With r2SCAN+rVV10, we obtain for a random substitutional alloy of Ga0.622Al0.378Sb in F-43m a mean Ga–Sb NN distance of 2.65 angstrom and a mean Al–Sb NN distance of 2.66 angstrom. Calculations on a random substitutional alloy of Hf0.5Np0.5N in Fm-3m with r2SCAN yield a mean Hf–N NN distance of 2.30 angstrom and a mean Np–N NN distance of 2.43 angstrom. With r2SCAN, we obtain for a random alloy of Cu2Mg0.5Mn0.5SiSe4 in Pmn21 a mean Mg–Se NN distance of 2.59 angstrom and a mean Mn–Se NN distance of 2.55 angstrom. With r2SCAN, we obtain for a random substitutional alloy of CuAl0.25In0.75S2 in I-42d a mean Al–S NN distance of 2.29 angstrom and a mean In–S NN distance of 2.48 angstrom. Calculations on a random alloy of ScNb0.35Ta0.65O4 in P2/c with r2SCAN yield a mean Nb–O NN distance of 2.01 angstrom and a mean Ta–O NN distance of 2.00 angstrom. Calculations on a random substitutional alloy of BaAgBi0.5P0.5 in P63/mmc with r2SCAN+rVV10 yield a mean Ag–Bi NN distance of 2.86 angstrom and a mean Ag–P NN distance of 2.60 angstrom. Calculations on a random substitutional alloy of CuAl0.625Ga0.375Se2 in I-42d with r2SCAN yield a mean Al–Se NN distance of 2.41 angstrom and a mean Ga–Se NN distance of 2.43 angstrom. With r2SCAN, we obtain for a random substitutional alloy of SrZr0.875Hf0.125O3 in Pnma a mean Zr–O NN distance of 2.10 angstrom and a mean Hf–O NN distance of 2.09 angstrom. Calculations on a random substitutional alloy of Cd0.636Zn0.364Se in P63mc with r2SCAN+rVV10 yield a mean Cd–Se NN distance of 2.63 angstrom and a mean Zn–Se NN distance of 2.46 angstrom. With r2SCAN, we obtain for a random substitutional alloy of Nb5Ge2.25Ga0.75 in I4/mcm a mean Nb–Ge NN distance of 2.78 angstrom, a mean Nb–Ga NN distance of 2.79 angstrom, a mean separation between nearest-neighbor germanium atoms of 2.58 angstrom and a mean Ge–Ga NN distance of 2.53 angstrom. Calculations on a random substitutional alloy of Ga1.25Co0.75O3 in C2/m with r2SCAN yield a mean Ga–O NN distance of 1.94 angstrom and a mean Co–O NN distance of 1.89 angstrom. Calculations on a random substitutional alloy of AgInTe0.75Se1.25 in I-42d with r2SCAN+rVV10 yield a mean Ag–Te NN distance of 2.77 angstrom, a mean Ag–Se NN distance of 2.65 angstrom, a mean In–Te NN distance of 2.78 angstrom and a mean In–Se NN distance of 2.61 angstrom. Calculations on a random alloy of Zr6Fe0.75Pt0.25Sb2 in P-62m with r2SCAN yield a mean Zr–Fe NN distance of 2.61 angstrom and a mean Zr–Pt NN distance of 2.72 angstrom.